DFT results

r2SCAN run on Cs2H2Te (#15), +1% (010) biaxial strain finished: electron effective mass m* = 0.59 mₑ
PET-OMat-S (machine-learned potential) run on magnesium cadmium oxide MgCdO2 (#166), +1% (0001) biaxial strain finished: cell volume per atom = 12 Å³/atom
r2SCAN run on Ca-Ni-In compound Ca3Ni7In2 (#166) finished: electronic DOS at the Fermi energy = 0.77 per eV per atom
r2SCAN run on Hf-In compound Hf5In3 (#123) (remark: metallic, and in good metals electrons carry most of the heat) finished: B/G ratio = 2.10, vl = 3.75 km/s, transverse wave speed cT = 2.03 km/s, average speed of sound = 2.26 km/s, Debye characteristic temperature = 241 K, lower limit of lattice thermal conductivity = 0.56 W m-1 K-1
r2SCAN+rVV10 run on BaCu2Sn2 (C2/m), (310) surface finished: WF = 3.4 eV
r2SCAN run on promethium silver chromium oxide PmAgCr2O8 (#119) finished: m*_DOS (electrons) = 1.5 mₑ, effective density of states at the conduction band edge at 300 K = 4.6e+19 per cm³, energy offset of the second conduction band from the first = 0.18 eV, hole effective mass = 4.9 mₑ, valence-band density-of-states effective mass = 3.7 mₑ, hole effective density of states (Nv) at 300 K = 1.8e+20 per cm³
r2SCAN+rVV10 run on P-3m1 ZrTe2(0001) on Pm-3m TiIr3(111) finished: work of separation = 1.57 J m-2, minimum interfacial distance = 2.66 Å, work function difference (ZrTe2 minus TiIr3) = -0.000489 eV
PBEsol run on gallium aluminum arsenide GaAl5As6 (#25), 1 GPa (remark: doubtful) finished: static dielectric constant = 12
r2SCAN run on Ba3MgGeN4 (#52) finished: mean Ba Bader volume = 25.1 Å3, mean Mg Bader volume = 5.7 Å3, mean Ge Bader volume = 9.8 Å3, mean N Bader volume = 19.0 Å3
r2SCAN+SOC run on V2Si2O7 (#227) finished: orbital magnetic moment of vanadium with spins along the a axis = -0.029 Bohr magnetons
PBE+U run on V2RhSbO6 (#1) finished: magnetic moment per atom = 0.0 Bohr magnetons per atom
r2SCAN with HSE06 band edges run on wurtzite-stannite Ag2ZnSiS4, Zn monovacancy (V(Zn)) finished: no. of unpaired e⁻ (charge 0) = 0.00, no. of unpaired e⁻ (charge -1) = 1, no. of unpaired e⁻ (charge -2) = 0.00